DFT results

tetragonal Na2MnSiSe4 in P-4, no. 81 by DFT (PBEsol) -> net moment 0.00 μB/formula unit
GdMnAu2 in R-3m by r2SCAN meta-GGA -> net moment 3.10 μB/formula unit
monoclinic Li2YSbS4 in C2, no. 5 by r2SCAN meta-GGA -> net moment 0.00 μB/formula unit
cubic Li2HgSn in Fm-3m, no. 225 by r2SCAN meta-GGA -> net moment 0.00 μB/formula unit